We ran DFT-PBE on LiCa2Pd [Fm-3m] and found that its density is 3.28 g/cm³, its energy above competing phases is 60 meV/atom, its cohesive energy is 2.64 eV/atom and its states at Fermi level is 0.65 per eV per atom. When Ir4PbB4 [P4_2/n] is calculated with DFT-PBE, the formation energy is -0.14 eV per atom.